Simulation summary

At the r2SCAN level, tetragonal CuGa5Se8 (space group P-42m) shows a S_vib at 50 K of 66 J/(mol K), a S_vib at 100 K of 185 J/(mol K), a S_vib at 200 K of 374 J/(mol K), a S_vib at 298 K of 503 J/(mol K), a S_vib at 600 K of 739 J/(mol K) and a S_vib at 1000 K of 916 J/(mol K).